Computed values

At the r2SCAN with spin–orbit coupling level, Zr6CrRu5 (Immm, orthorhombic) shows a local orbital moment on Cr for spin quantisation along the c axis of -0.027 μ_B and an orbital magnetic moment of chromium with spins along the b axis of -0.028 μ_B.
According to PET-OMAD-S (machine-learned potential), CaB2Te4 (I4/m, tetragonal) has an E_form of -0.13 eV atom⁻¹.
At the r2SCAN with spin–orbit coupling level, CB electrons in Ca7H12Cl2 (P-6, hexagonal) shows a thermopower S with 1e+18 carriers/cm³ at 900 K of -835 μV/K, a thermopower S with 1e+19 carriers/cm³ at 900 K of -636 μV/K, a thermopower S with 1e+20 carriers/cm³ at 900 K of -438 μV/K and a thermopower S with 1e+21 carriers/cm³ at 900 K of -240 μV/K.
According to r2SCAN meta-GGA, CaAs2 (Pnma) has a reflectance (λ = 450 nm) of 42 %, a reflectance (λ = 550 nm) of 38 %, a reflectance (λ = 633 nm) of 38 % and a reflectance (λ = 650 nm) of 38 %.